Calculated properties

Q: What does r2SCAN give for Sr2AlRuO6 (Fm-3m)?
A: The closest Al–O contact distance is 1.90 Å, the closest Ru–O contact distance is 1.95 Å and the closest Sr–O contact distance is 2.72 Å.

Q: What does r2SCAN give for NaCl-type americium monophosphide?
A: The closest Am–P contact distance is 2.89 Å.

Q: What does r2SCAN give for tetragonal In2MnPd9 (P4/mmm)?
A: The closest Mn–Pd contact distance is 2.75 Å, the NN Pd–Pd separation is 2.75 Å and the closest Pd–In contact distance is 2.81 Å.

Q: What does r²SCAN+rVV10 give for rhombohedral Ce3K3S8U (R-3m)?
A: The closest U–S contact distance is 2.73 Å, the closest Ce–S contact distance is 2.86 Å and the closest K–S contact distance is 3.21 Å.

Task: estimate the r2SCAN result for Pd2Cu (P63/mmc).
Answer: closest Pd–Cu contact distance 2.49 Å and NN Pd–Pd separation 2.60 Å

Q: What does r2SCAN give for orthorhombic GaLuPd (Pnma)?
A: The closest Pd–Ga contact distance is 2.56 Å and the closest Lu–Pd contact distance is 2.87 Å.

Q: What does r2SCAN give for orthorhombic Cr5Rh6Si (Immm)?
A: The closest Rh–Si contact distance is 2.46 Å, the closest Cr–Rh contact distance is 2.55 Å and the NN Cr–Cr separation is 2.66 Å.

Task: estimate the r2SCAN result for hexagonal Cl3ErO12 (P63/m).
Answer: closest Cl–O contact distance 1.40 Å and closest Er–O contact distance 2.32 Å